vdW-DF-C09 gives Ni$_{3}$Pt$_{4}$RuSi$_{4}$ (space group Pm) a density of states N(E) averaged over approximately E$_{F}$ ± 0.4 eV of 0.336 states/eV per atom.
DFT-PBEsol gives PbInHg (space group C2/m) a density of states N(E) averaged over approximately E$_{F}$ ± 0.2 eV of 0.449 states/eV per atom.